DFT results

- Dy2 Hf2 O7 in Fd-3m, no. 227: PBEsol unit-cell volume 1126 Å³, number of formula units Z 8, volume per atom 12.79 Å³
- SnPb4S2Te3 in I4mm: PBEsol cell volume 600.7 Å³, number of formula units Z 2
- Ni1 Sb1 Se1 in Pmn2_1, no. 31: LDA cell volume V 111.7 Å³, number of atoms in the cell 6
- Al4 Ba1 Se7 in Pc, no. 7: PBEsol volume of the unit cell (24 atoms) 620.9 Å³